Simulation summary

HSE06 + spin-orbit coupling predicts that the In0.25Al0.75N/In0.0625Ga0.9375N interface on a (0001) GaN substrate has a calculated band gap of In0.25Al0.75N of 3.569 eV and a calculated band gap of In0.0625Ga0.9375N of 2.962 eV.